Computed values

crystal, space group, functional, result
SrMgAu5, I-4m2, r2SCAN, elastic tensor component C11 126 GPa; elastic tensor component C12 90.1 GPa; elastic tensor component C13 62.8 GPa; elastic tensor component C33 165 GPa; elastic tensor component C44 20.0 GPa; elastic tensor component C66 21.1 GPa
C18H28N2O2, P-1, r²SCAN+rVV10, elastic tensor component C24 2.6 GPa; elastic tensor component C25 3.7 GPa; elastic tensor component C26 4.3 GPa; elastic tensor component C34 2.8 GPa; elastic tensor component C35 1.9 GPa; elastic tensor component C36 1.5 GPa
MgMnCrS4, C2/c, r2SCAN, elastic tensor component C46 -0.9 GPa
SrCu6Ge2, P4/mmm, r2SCAN, elastic tensor component C11 182 GPa; elastic tensor component C12 24.1 GPa; elastic tensor component C13 70.4 GPa; elastic tensor component C33 146 GPa; elastic tensor component C44 65.4 GPa; elastic tensor component C66 19.6 GPa
C12H10N2O5Pb, Cc, r²SCAN+rVV10, elastic tensor component C44 4.7 GPa; elastic tensor component C55 13.8 GPa; elastic tensor component C66 13.9 GPa; elastic tensor component C15 -0.5 GPa; elastic tensor component C25 -2.2 GPa; elastic tensor component C35 4.7 GPa
Mn6GaAl, P4/mmm, r2SCAN, elastic tensor component C11 148 GPa; elastic tensor component C12 32.7 GPa; elastic tensor component C13 71.5 GPa; elastic tensor component C33 98.3 GPa; elastic tensor component C44 95.7 GPa; elastic tensor component C66 76.9 GPa
C11H9NO4, P21, r²SCAN+rVV10, elastic tensor component C11 18.6 GPa; elastic tensor component C12 13.4 GPa; elastic tensor component C13 11.6 GPa; elastic tensor component C22 18.7 GPa; elastic tensor component C23 13.2 GPa; elastic tensor component C33 17.8 GPa
BaSrPtO3, C2/m, r2SCAN, elastic tensor component C44 39.4 GPa; elastic tensor component C55 43.7 GPa; elastic tensor component C66 49.9 GPa; elastic tensor component C15 23.0 GPa; elastic tensor component C25 -0.5 GPa; elastic tensor component C35 1.4 GPa